[r2SCAN] La2MgPd2 intermetallic (P4/mbm, no. 127): average Bader volume per La atom = 23.8 Å³, average Bader volume per Mg atom = 16.2 Å³, average Bader volume per Pd atom = 30.7 Å³